Computed values

rock-salt magnesium oxide
functional: r2SCAN meta-GGA
computed VBM–CBM gap: 5.68 eV
experiment: band gap 7.8 eV (magnesia)

KAuCl₂ (R3̄m)
functional: r²SCAN+rVV10 shifted to the HSE06 gap
zero-frequency electronic refractive index: 1.84
high-frequency dielectric constant: 3.40
refractive index at 589 nm: 1.88
double refraction at long wavelengths: 0.227
Δn at 589 nm: 0.241
Abbe value: 35

La₂NiIr₄Sn₃ (P4̄m2)
functional: r2SCAN meta-GGA
plasma frequency: 2.44 eV
square root of the mean-square Fermi velocity: 3.02 ×10⁵ m/s
ρ·λ: 26.8 ×10⁻¹⁶ Ω m²
smallest principal plasma frequency: 1.00 eV
ħω_p (max): 2.90 eV
figure of merit ρλ along the optimal transport axis: 19.3 ×10⁻¹⁶ Ω m²

thallium iodide (010) [Cmcm]/SiC₂N₄(111) [Pn3̄m]
functional: r²SCAN+rVV10
minimum distance across the interface d_min: 2.49 angstrom

MoMn₄Ru (F4̄3m)
functional: r2SCAN meta-GGA
density: 8.71 g cm⁻³

monoclinic zirconia (P2₁/c), Ba substitutional on Zr (BaZr)
functional: HSE06 hybrid DFT
remark: shallow levels aren't counted
lowest stable charge state q_min: -2 e

MnTi5Te10 (P-1)
functional: r²SCAN+rVV10
mean atomic volume: 26.3 Å3/atom

NbVO₄ (I4₁/a)
functional: r²SCAN with spin–orbit coupling
spin-only magnetisation: 0.38 T